We ran r2SCAN on rhombohedral Cd$_{4}$Hg$_{3}$S$_{2}$Se$_{5}$ [No. 160] and found that its unit cell volume (hexagonal axes) is 951.4 Å³ and its number of atoms in the cell is 42.
When tetragonal FeS (iron monosulfide) [No. 119] is calculated with r2SCAN, the unit cell volume is 75.36 Å³ and the number of atoms in the cell is 4.
We ran r2SCAN+rVV10 on C28H20N4O10 [P-1] and found that its unit cell volume (62 atoms) is 572.3 Å³.
We ran HSE06 on tetragonal Sc$_{3}$Co$_{2}$Pd [No. 123] and found that its unit cell volume (Z = 1) is 101.3 Å³ and its volume per atom is 16.88 Å³.
We ran SevenNet-0 (machine-learned potential) on orthorhombic Mo$_{4}$Co$_{2}$NiPt [No. 25] and found that its unit cell volume (Z = 2) is 220.7 Å³.
When cubic Ba$_{2}$TiSnO$_{6}$ [No. 225] is calculated with WC, the unit cell volume (40 atoms) is 537.9 Å³.
When tetragonal Li$_{2}$FeCrO$_{4}$ [No. 119] is calculated with r2SCAN+U, the unit cell volume is 139.7 Å³, the number of formula units Z is 2 and the volume per atom is 8.730 Å³.
When monoclinic UTiO$_{5}$ [No. 4] is calculated with r2SCAN+rVV10, the unit cell volume (Z = 2) is 185.8 Å³.
We ran MACE-MPA-0 (machine-learned potential) on cubic NaAg$_{3}$HfS$_{4}$ [No. 215] and found that its unit cell volume is 234.5 Å³, its number of formula units Z is 1 and its volume per atom is 26.05 Å³.
We ran HSEsol on monoclinic Cs$_{4}$Na$_{2}$Li$_{2}$Cu$_{2}$Ga$_{2}$Se$_{5}$S$_{3}$ [No. 5] and found that its unit cell volume (80 atoms) is 2070 Å³.
We ran r2SCAN on Ta5VN6 [P-6m2] and found that its unit cell volume is 250.6 Å³ and its number of atoms in the cell is 24.
We ran r2SCAN on monoclinic TaNb$_{6}$W$_{3}$ [No. 11] and found that its unit cell volume is 345.6 Å³ and its number of formula units Z is 2.
We ran PBEsol on diamond cubic elemental tin and found that its unit cell volume is 279.4 Å³ and its number of atoms in the cell is 8.
We ran PBE on wurtzite-derived orthorhombic zinc tin nitride [No. 33] and found that its unit cell volume (16 atoms) is 222.5 Å³ and its volume per atom is 13.91 Å³.
When NiVF8 [P-1] is calculated with r2SCAN+U, the unit cell volume (Z = 2) is 263.0 Å³.
We ran PBEsol on Ti2PtAgAl2 [P-6m2] and found that its unit cell volume (Z = 1) is 92.98 Å³.
When triclinic Zn4Cd2TeSSe4 [P1, #1] is calculated with LDA, the unit cell volume (Z = 1) is 286.7 Å³.
We ran PBE on C54-titanium disilicide and found that its unit cell volume (24 atoms) is 341.1 Å³.
When hexagonal Ti$_{4}$C$_{2}$PSe [No. 187] is calculated with MACE-MPA-0 (machine-learned potential), the unit cell volume (8 atoms) is 104.2 Å³ and the volume per atom is 13.02 Å³.
We ran PET-OMat-S (machine-learned potential) on tetragonal Ti$_{4}$Ni$_{3}$P$_{8}$ [No. 115] and found that its unit cell volume (15 atoms) is 203.3 Å³ and its volume per atom is 13.55 Å³.
We ran r2SCAN on tetragonal Ti$_{4}$AuZn [No. 123] and found that its unit cell volume is 99.00 Å³ and its number of atoms in the cell is 6.
We ran PET-OMat-S (machine-learned potential) on orthorhombic Rh$_{3}$Cu$_{2}$Ag$_{2}$ [No. 38] and found that its unit cell volume is 407.7 Å³ and its number of atoms in the cell is 28.
We ran PBEsol on trigonal In$_{4}$Ga$_{2}$PSb$_{5}$ [No. 156] and found that its unit cell volume (12 atoms) is 371.5 Å³ and its volume per atom is 30.96 Å³.
We ran r2SCAN on Cr2Zr2TiO12 [Pbcn] and found that its unit cell volume (68 atoms) is 1162 Å³.
When hexagonal CdSnSSe [No. 187] is calculated with r2SCAN, the unit cell volume is 192.6 Å³, the number of atoms in the cell is 8 and the volume per atom is 24.07 Å³.
We ran r2SCAN on monoclinic Na$_{2}$AlGaTe$_{4}$ [No. 7] and found that its unit cell volume is 541.4 Å³, its number of formula units Z is 2 and its volume per atom is 33.83 Å³.
When HfMnCu4Ga2 [P4/mmm] is calculated with r2SCAN, the unit cell volume is 110.5 Å³ and the number of atoms in the cell is 8.
We ran PBE on orthorhombic CuSe$_{2}$ (copper diselenide) [No. 58] and found that its unit cell volume (6 atoms) is 122.2 Å³ and its volume per atom is 20.36 Å³.
We ran PBE on cubic dipotassium hexabromorhenate and found that its unit cell volume is 1201 Å³ and its number of formula units Z is 4.
We ran r2SCANh on cubic calcium zirconium trioxide and found that its unit cell volume (Z = 1) is 69.10 Å³.
When orthorhombic Rb$_{2}$Mn$_{3}$S$_{4}$ [No. 72] is calculated with PBE, the unit cell volume is 870.8 Å³ and the number of formula units Z is 4.
When monoclinic NdTb$_{3}$Zn$_{2}$ [No. 11] is calculated with r2SCAN, the unit cell volume (Z = 2) is 316.1 Å³ and the volume per atom is 26.34 Å³.